| Crystal | Method | Shortest nearest-neighbour distance across the interface [Å] | Interfacial dipole energy [eV] |
|---|---|---|---|
| tetragonal HgCdTe2 (112) [zincblende (110)] with a cubic Cu3Au (110) overlayer | r2SCAN+rVV10 | 2.61 | 0.25 |